When AlBa2SbO6 (space group Fm-3m) is calculated with r2SCAN, the Frohlich coupling (hole) is 3.2 and the Frohlich coupling (electron) is 1.3.
We ran r2SCAN on 1T-hafnium diselenide and found that its Frohlich coupling (hole) is 1.3 and its Frohlich coupling (electron) is 1.3.